Simulation summary

chalcopyrite zinc silicon diarsenide by HSE06 -> ΔE$_f$ -0.27 eV/atom; vs experiment: formation enthalpy = -0.241 eV/atom